Simulation summary

Q: What does rev-vdW-DF2 give for monoclinic Ba₂MgIn₃ (Cm) (remark: doubtful: the cell isn't fully relaxed)?
A: The cell volume V is 400.9 Å³ and the number of formula units Z is 2.

Task: estimate the PET-MAD-S 1.6 (machine-learned potential) result for orthorhombic CsAc₂F₇ (Cmmm).
Answer: cell volume V 459.2 Å³, number of formula units Z 2 and volume per atom 22.96 Å³